Mg5CuAu4 [P4/mmm]
functional: r2SCAN meta-GGA
nearest-neighbour bond length d(Mg–Cu): 2.75 Å
nearest-neighbour bond length d(Mg–Au): 2.80 Å

spinel ZnCr2Se4
functional: r2SCAN meta-GGA
electron effective mass for density of states calculations: 0.16 mₑ
effective conduction band density of states (300 K): 1.6e+18 cm^-3
energy separation to the next conduction band of the same spin: 0.79 eV
absolute energy difference between the majority- and minority-spin conduction band edges: 0.24 eV
effective hole mass: 2.6 mₑ
density-of-states mass m_d* for holes: 3.7 mₑ